Ag3POS3 in Cm
functional: hybrid DFT (HSE06)
unit-cell volume (16 atoms): 334.9 Å³